Simulation summary

crystal	symmetry	system	method	remark	result	experimental value
BaCo3(P2O7)2	P2_1/c	-	r2SCAN+U	-	stiffness coefficient c46 -2.5 GPa	-
ZnAlSbTe	Pca2_1	-	hybrid DFT (HSE06)	-	calculated direct band gap 2.03 eV; calculated Eg (with SOC) 1.78 eV	-
Ba2SrGe12O27	C2	-	DFT (r2SCAN)	-	density of states effective mass for electrons 0.39 m0; NC (300 K) 6e+18 cm⁻³; energy separation to the next conduction band 1.61 eV; effective mass (holes) 5.4 m0; valence-band density-of-states effective mass 15 m0; effective valence band density of states (300 K) 1.4e+21 cm⁻³	-
anatase titanium dioxide	-	Br interstitial migration, +1 charge state	DFT (r2SCAN)	-	three-dimensional migration energy 1.08 eV	-
Ru3Rh	Pmmn	-	DFT (r2SCAN)	-	plasma frequency 7.00 eV; square root of the mean-square Fermi velocity 5.41 ×10⁵ m/s; ρλ 5.76 ×10⁻¹⁶ Ω m²; lowest Drude plasma frequency 6.72 eV; largest principal plasma frequency 7.30 eV; ρλ product along the best axis 5.04 ×10⁻¹⁶ Ω m²	-
Ca3Sn2N2	P2_1/m	-	DFT (r2SCAN)	-	small-sphere absorption in water over the 400–700 nm range 15 μm²/μm³; small-sphere absorption in water over the 700–1350 nm range 8.0 μm²/μm³	-
dichromium boride	I4/mcm	-	DFT-PBEsol	doubtful	k (589 nm) 3.893	-
AgRuO4	I-4	-	DFT (r2SCAN)	-	stiffness coefficient c16 -0.6 GPa	-
Zr6MnAs2	P-62m	-	DFT (r2SCAN)	-	ρλ figure of merit along the worst transport axis 47.1 ×10⁻¹⁶ Ω m²	-
La4Ge2Bi	I-42d	-	DFT (r2SCAN)	-	stiffness coefficient c11 86.7 GPa; stiffness coefficient c12 16.5 GPa; stiffness coefficient c13 32.8 GPa; stiffness coefficient c33 104 GPa; stiffness coefficient c44 23.7 GPa; stiffness coefficient c66 21.0 GPa	-
RhCo2	Fd-3m	Pd dopant on a Rh site (Pd_Rh), 1 in 8	DFT-PBEsol	-	a-axis length 6.565 Å; mean distance between the dopant and its 16 nearest neighbours 2.765 Å; atomic volume change ΔΩ/Ω0 0.279 %	-
Cr4ZnGeC2	P-6m2	-	DFT (r2SCAN)	-	Cr 3d orbital occupancy per atom 5.0; Cr 3d-band center vs. EF (occupied states) -2.62 eV; Zn 3d orbital occupancy per atom 10; Zn 3d-band center vs. EF (occupied states) -7.07 eV; Ge 4s orbital occupancy per atom 1.4; Ge 4s-band center vs. EF (occupied states) -9.07 eV	-
melt-quenched amorphous Al20.1Hf9.7Si4.5Y3O62.8	-	-	r2SCAN+rVV10	a learned potential made the glass; this method failed its lab check; its conductivities tend to be low	thermal conductivity at 100 K from Allen-Feldman theory 0.395 W m-1 K-1; thermal conductivity at 150 K from Allen-Feldman theory 0.591 W m-1 K-1; thermal conductivity at 200 K from Allen-Feldman theory 0.744 W m-1 K-1; thermal conductivity at 250 K from Allen-Feldman theory 0.859 W m-1 K-1; thermal conductivity at 400 K from Allen-Feldman theory 1.05 W m-1 K-1; thermal conductivity at 500 K from Allen-Feldman theory 1.12 W m-1 K-1	-
BiSb7Te12	C2/m	N on Te's site, site 8j at 0.03 0.38 0.35	r2SCAN+rVV10 with HSE06 band edges	-	acceptor level (0/−) above Ev 0.00 eV; acceptor level (0/−) below Ec 0.48 eV	-
Pm-3m PdCu3(100) on Pm-3m TlCl(100)	-	-	r2SCAN+rVV10	this method failed a lab check: work of separation	ideal work of separation 0.75 J/m2	-
Sr2AgSi3	Fmmm	-	DFT (r2SCAN)	-	stiffness coefficient c44 35.7 GPa; stiffness coefficient c55 62.5 GPa; stiffness coefficient c66 35.1 GPa	-
Y4Ti3O12	P-1	CB electrons	r2SCAN + spin-orbit coupling	The electrons are so heavy that they may hop rather than move in bands, which the calculation assumes	Seebeck coefficient (1e+18 cm⁻³ doping, 300 K) -722 μV K⁻¹; Seebeck coefficient (1e+19 cm⁻³ doping, 300 K) -523 μV K⁻¹; Seebeck coefficient (1e+20 cm⁻³ doping, 300 K) -324 μV K⁻¹; Seebeck coefficient (1e+21 cm⁻³ doping, 300 K) -114 μV K⁻¹	-
ordered Zr2Sn0.5Si0.5C	P-6m2	-	hybrid DFT (HSE06)	-	calculated Eg 0.0 eV	-
Nb12CuAl3	Pmmm	-	DFT (r2SCAN)	-	plasma frequency 3.09 eV; square root of the mean-square Fermi velocity 2.39 ×10⁵ m/s; ρλ 13.5 ×10⁻¹⁶ Ω m²; lowest Drude plasma frequency 2.97 eV; largest principal plasma frequency 3.16 eV; ρλ product along the best axis 12.7 ×10⁻¹⁶ Ω m²	-
Y2Ru2Zn2C	C2/m	-	DFT (r2SCAN)	-	small-sphere absorption in water over the 400–700 nm range 16 μm²/μm³; small-sphere absorption in water over the 700–1350 nm range 6.0 μm²/μm³	-
orthorhombic WSnO4	-	+2.25% biaxial strain in the (100) plane, other dimensions held	DD-RSH-CAM	doubtful: the cell may not be fully relaxed	calculated Eg 3.0 eV	unstrained WSnO4 (α, orthorhombic, Pnna): band gap 1.7 eV
BaPdGe2Si	I4mm	-	DFT (r2SCAN)	-	nearest-neighbour Pd–Si distance 2.51 Å; nearest-neighbour Pd–Ge distance 2.56 Å; nearest-neighbour Ba–Si distance 3.39 Å	-
weberite Na2NiCrF7	-	-	r2SCAN+U	-	me* along b 5.5 m0; electron mass parallel to the a-axis 7.7 m0; c-axis electron effective mass 10 m0	-
La3AcAl4O12	Cmmm	-	hybrid DFT (HSE06)	-	calculated Eg 5.1 eV	-
cubic potassium tantalate	-	Co dopant on a Ta site (Co_Ta), 1 in 8	DFT-PBEsol	doubtful: the moment doesn't fit the electron count, so bands are partly filled on this k-mesh	net magnetic moment of the simulation cell (spin only) 2.199 μB; largest on-site spin moment 1.245 μB	-
Na3Mg2UTe6	C2/m	at 300 K	r2SCAN+rVV10	-	grain-interior phonon thermal conductivity parallel to a at 100 nm grain size 0.96 W m-1 K-1; b-axis lattice thermal conductivity of a single 100 nm grain 0.93 W m-1 K-1; c-axis κph within one 100 nm crystallite 0.73 W m-1 K-1	-
AuGa4S7	Pmn2_1	-	hybrid DFT (HSE06)	-	calculated direct band gap 0.64 eV; calculated Eg (with SOC) 0.60 eV	-
BaAuSn2Ge	I4mm	-	DFT (r2SCAN)	-	mean Ba Bader volume 27.4 Å3; mean Au Bader volume 28.1 Å3; mean Sn Bader volume 26.2 Å3; mean Ge Bader volume 24.4 Å3	-
Hf3Nb2B6	Cmmm	-	DFT (r2SCAN)	-	Vzz(Nb) -4.78 ×10²¹ V/m²; η of the EFG at Nb 0.78; unsigned quadrupole coupling constant (QCC) of Nb 36.9 MHz; Nb NQR frequency ν_NQR (highest line) 5.84 MHz	-
Hf5Ga3S	P6_3/mcm	-	DFT (r2SCAN)	-	small-sphere absorption in water over the 400–700 nm range 14 μm²/μm³; small-sphere absorption in water over the 700–1350 nm range 5.0 μm²/μm³	-
CeHg2	P6/mmm	-	DFT (r2SCAN)	-	Ce atomic magnetic moment μ(Ce) 1.24 μB	-
BeZnS2	Pmn2_1	-	HISS+SOC	-	calculated Eg 4.3 eV	-